Computed values

formula & space group & functional & remark & result \\
\hline
CaBeSiO4 & Cc & r2SCAN meta-GGA & - & unit-cell volume (Z = 4) 307.4 Å³ \\
GeO4Zr & I4_1/amd & r2SCAN meta-GGA & - & volume of the unit cell 282.7 Å³; number of atoms in the cell 24 \\
Al2GaInN3P & Pm & DFT (PBE) & - & volume of the unit cell 125.3 Å³; number of formula units Z 1 \\
As2BiP3Y6 & C2 & r2SCAN meta-GGA & - & unit-cell volume (Z = 2) 596.9 Å³ \\
C4Nb3ScY & Cm & PET-OMAD-S (machine-learned potential) & - & volume of the unit cell 239.0 Å³; number of atoms in the cell 18 \\
CaCr4MgO8 & F-43m & DFT (PBEsol) & not the ground state & volume of the conventional unit cell 613.5 Å³; number of atoms in the cell 56 \\
BiN9 & P-1 & HSE06+D3 & - & unit cell volume 279.4 Å³; number of formula units Z 2 \\
tetragonal perovskite HfO3Sr & - & DFT (PBEsol) & - & unit cell volume (20 atoms) 268.8 Å³ \\
At2Te & P1 & r2SCAN+rVV10 & - & unit-cell volume 326.0 Å³; number of formula units Z 2 \\
LiNaO2 & P4/mmm & r2SCAN meta-GGA & - & volume of the unit cell 43.12 Å³; number of formula units Z 1 \\
Br6CdSn2 & C2/m & r2SCAN+rVV10 & - & unit cell volume 526.3 Å³; number of formula units Z 2 \\
BNi2 & I4/mcm & DFT (PBEsol) & - & cell volume 101.9 Å³; number of formula units Z 4 \\